We ran DFT (r2SCAN) on RhRu2 (Cm) and found that its plasma energy is 6.86 eV, its r.m.s. Fermi speed is 5.42 ×10⁵ m/s, its λ × ρ_0 is 5.99 ×10⁻¹⁶ Ω m², its ħω_p,min is 6.22 eV, its highest plasma frequency ω_p in any direction is 7.67 eV and its ρλ product along the best axis is 4.88 ×10⁻¹⁶ Ω m².
We ran DFT (r2SCAN) on Pt3IrRh4 (C2/m) and found that its plasma energy is 6.54 eV, its r.m.s. Fermi speed is 4.18 ×10⁵ m/s, its λ × ρ_0 is 5.26 ×10⁻¹⁶ Ω m², its ħω_p,min is 6.37 eV, its highest plasma frequency ω_p in any direction is 6.64 eV and its ρλ product along the best axis is 5.04 ×10⁻¹⁶ Ω m².
When Zn2Pd8Ti (C2/m) is calculated with DFT (r2SCAN), the plasma energy is 3.04 eV, the r.m.s. Fermi speed is 2.95 ×10⁵ m/s, the λ × ρ_0 is 18.9 ×10⁻¹⁶ Ω m², the ħω_p,min is 2.42 eV, the highest plasma frequency ω_p in any direction is 3.58 eV and the ρλ product along the best axis is 15.3 ×10⁻¹⁶ Ω m².
When V4Mn3Fe (Pmmm) is calculated with DFT (r2SCAN), the plasma energy is 4.49 eV, the r.m.s. Fermi speed is 4.07 ×10⁵ m/s, the λ × ρ_0 is 11.7 ×10⁻¹⁶ Ω m², the ħω_p,min is 4.29 eV, the highest plasma frequency ω_p in any direction is 4.69 eV and the ρλ product along the best axis is 11.4 ×10⁻¹⁶ Ω m².